Computed values

Formula; Space group; Case; Theory; Remark; Result
film of CdZnTe2(112) (P-4m2) [zincblende (110)] on PtS2(0001) (P-3m1); -; -; r2SCAN+rVV10; -; "ideal work of separation (W_sep) 0.217 J m⁻²; minimum interfacial distance 3.41 Å; potential step due to the interface dipole -0.230 eV"
WIr2Ga; P4/mmm; (110) surface, 10.0 Å film; HSEsol+SOC; doubtful: it includes the strain energy of another functional's geometry; γ_surf 3.06 J m⁻²
Ni2Se; Cmcm; -; r2SCAN meta-GGA; -; mean atomic volume 16.0 Å3/atom
GaAl6P4As3; Imm2; neutral As antisite on the Al site (next to 1 As and 3 P), 28-atom cell, from the pure elements; PET-OMat-S (machine-learned potential); -; formation enthalpy 2.39 eV
InGa2TeSSe; Cm; -; DFT-LDA; -; hole effective mass (harmonic mean over directions) 0.742 m_e
ordered Mg3Al0.5Ga0.5; P4/mmm; -; r2SCAN meta-GGA; -; formation energy -0.04 eV per atom
LaIr3Si7(11-23) surface; R-3c; terminated by Si over Si and 2 Si; r2SCAN meta-GGA; -; vacuum work function 4.47 eV
YCo4Si; P-6m2; -; r2SCAN meta-GGA; -; "unscreened Drude plasma energy 4.18 eV; lowest principal unscreened plasma frequency 3.65 eV; lowest plasmon energy 16.58 eV; −ε1/ε2 at 633 nm 0.43; solar-weighted absorptance of an optically thick sample 37 %; daylight transmittance of a 10 nm film 24 %"
Pd3In; P6_3/mmc; -; MACE-MPA-0 (machine-learned potential); -; mean atomic volume 16.6 Å3/atom
SnSeS4; P2/m; -; r2SCAN+rVV10; doubtful; conduction-band effective mass 0.38 m_e
W4CuAgAl6; C2/m; -; r2SCAN meta-GGA; -; minimum optical phonon frequency ω_min at the Γ point (imaginary modes negative) 11.09 1/cm
Os3Ir(0001) surface; P6_3/mmc; -; r2SCAN meta-GGA; -; "DFT-r2SCAN H2O adsorption energy -0.59 eV; DFT-r2SCAN NH3 adsorption energy -1.16 eV; ΔEad(H2O) − ΔEad(NH3) from DFT with r²SCAN 0.57 eV"
amorphous Bi0.58Pb0.42O1.29; -; -; r2SCAN with HSE06's shift; a learned potential made the glass; "calculated optical band gap (Tauc) 2.81 eV; index of refraction (n) for 633 nm light 2.395"
La3PdO6; R-3; at 600 K; r2SCAN meta-GGA; -; "a-axis lattice thermal conductivity of a single 100 nm grain 2.2 W/m-K; κL along b in a single 100 nm grain 2.2 W/m-K; κL ∥ c (within one 100 nm grain) 1.7 W/m-K"
Rb2CdSnSe4; I-42m; -; HSE06 hybrid DFT; -; "calculated minimum direct band gap 2.70 eV; calculated band-gap energy (incl. SOC) 2.56 eV; calculated smallest direct gap including spin–orbit coupling (SOC) 2.56 eV"
W3S2Se2Te2; P3m1; at 0.5 GPa; TASK; -; calculated electronic band gap 0.89 eV
Na2PtO3; Fddd; -; r2SCAN meta-GGA; -; "phonon free energy Fph(50 K) 63 meV per atom; phonon free energy Fph(100 K) 62 meV per atom; phonon free energy Fph(200 K) 54 meV per atom; phonon free energy Fph(298 K) 38 meV per atom; phonon free energy Fph(600 K) -47 meV per atom; phonon free energy Fph(1000 K) -216 meV per atom"
ordered Cd0.2Zn0.8Se; R3m; substitutional Al impurity at the Zn site, site 3a at 0 0 0.2; r2SCAN with HSE06 band edges; -; "E(+/0) - E_VBM 1.89 eV; E_CBM - E(+/0) 0.02 eV"
Y2CoGa2; C2/m; -; r2SCAN meta-GGA; -; bulk modulus B0 75 GPa
CsKPbCl6; P312; -; r2SCAN+rVV10; -; "ab-plane effective electron mass 2.6 m_e; electron effective mass along c 1.9 m_e"
Ga4Sb3As; P-43m; -; r2SCAN+rVV10; -; "absolute value of the nuclear quadrupole coupling constant of antimony 34.8 MHz; position of the highest-frequency peak in the antimony NQR spectrum 10.4 MHz; principal EFG component Vzz at the As site 0.00 ×10²¹ V/m²"
LiAlSi2O6; C2/c; Al on Si's site; r2SCAN with HSE06 band edges; -; emission linewidth at 300 K for electron capture by the 0 charge state 0.82 eV
Rb2PBr5; I4mm; -; r2SCAN meta-GGA; -; mean atomic volume 35.8 Å3/atom
Mg4Sc5Al(110) surface; P4/mmm; 7.4 Å film; r2SCAN meta-GGA; -; DOS within ~0.2 eV of EF 1.203 states/eV per atom